DFT results

orthorhombic Nb5Cr in #65 was studied in DFT-r2SCAN, where its conventional cell volume equals 203.6 Å³, its number of atoms in the cell equals 12 and its volume per atom equals 16.96 Å³. Within DFT (LDA), pyrochlore Sc2Si2O7 in Fd-3m is found to have a conventional cell volume of 783.6 Å³ and a number of formula units Z of 8. orthorhombic KTm2Cu3Se5 in #63 was studied in r²SCAN+rVV10, where its conventional cell volume equals 952.2 Å³, its number of formula units Z equals 4 and its volume per atom equals 21.64 Å³. ZrRhPdAg in Pmmm was studied in DFT-r2SCAN, where its conventional cell volume (Z = 1) equals 65.17 Å³. Within MACE-MPA-0 (machine-learned potential), Cu2InGa in P4/mmm is found to have a conventional cell volume (4 atoms) of 64.07 Å³ and a volume per atom of 16.02 Å³. monoclinic Sr3ZrSi2O9 in #14 was studied in DFT-r2SCAN, where its conventional cell volume (60 atoms) equals 859.8 Å³. monoclinic PbSi7 in #6 was studied in PET-OMat-S (machine-learned potential), where its conventional cell volume (8 atoms) equals 180.1 Å³. Within DFT-PBEsol, Ti2P in P-62m is found to have a conventional cell volume of 129.0 Å³ and a number of formula units Z of 3. Within rev-vdW-DF2, triclinic HgPSe2S in #2 is found to have a conventional cell volume of 247.0 Å³ and a number of atoms in the cell of 10. Within DFT-r2SCAN, cubic BaNiH3 in #221 is found to have a conventional cell volume of 56.30 Å³ and a number of atoms in the cell of 5. Within PET-MAD-S 1.6 (machine-learned potential), rhombohedral TiTaCuC in #160 is found to have a conventional cell volume (hexagonal axes) of 157.5 Å³ and a number of formula units Z of 3. Within SevenNet-l3i5 (machine-learned potential), MoSi2-type Hf2Cu is found to have a conventional cell volume (Z = 2) of 112.3 Å³.